We ran GGA-PBEsol on SrFeRhP2 (#119) and found that its volume of the conventional unit cell is 169.8 Å³ and its number of atoms in the cell is 10. We ran GGA-PBEsol on Ta2FeCoPd4 (#65) and found that its volume of the conventional unit cell is 225.6 Å³ and its number of formula units Z is 2. When Ta3Nb3P2N4 (#1) is calculated with PET-OMAD-S (machine-learned potential), the volume of the conventional unit cell is 149.3 Å³ and the number of atoms in the cell is 12. We ran GGA-PBEsol on CdAlGaSe4 (#5) and found that its volume of the conventional unit cell is 353.5 Å³, its number of formula units Z is 2 and its volume per atom is 25.25 Å³. We ran HSE on LaBr2I (#63) (remark: doubtful: it relaxed to a cell whose proportions differ from the given one's by over 8%) and found that its volume of the conventional unit cell is 607.0 Å³ and its number of formula units Z is 4. We ran LAK on LaTaO4 (#115) and found that its volume of the conventional unit cell (Z = 1) is 77.71 Å³ and its volume per atom is 12.95 Å³. We ran r2SCAN+rVV10 on TiPtAu (#129) and found that its volume of the conventional unit cell (6 atoms) is 95.93 Å³ and its volume per atom is 15.99 Å³. When LaCoGa3 (I4mm) is calculated with r²SCAN, the volume of the conventional unit cell (Z = 2) is 187.4 Å³ and the volume per atom is 18.74 Å³. When Cs2La2SSe3 (#156) is calculated with rMS-RPBEl, the volume of the conventional unit cell (8 atoms) is 293.8 Å³. When HoCu2Si2 (I4/mmm) is calculated with r²SCAN, the volume of the conventional unit cell (Z = 2) is 153.8 Å³ and the volume per atom is 15.38 Å³. When TlAcTe2 (#225) is calculated with r2SCAN+rVV10, the volume of the conventional unit cell (Z = 4) is 530.4 Å³. We ran r²SCAN on Ti2In (I4/mmm) and found that its volume of the conventional unit cell (6 atoms) is 110.2 Å³.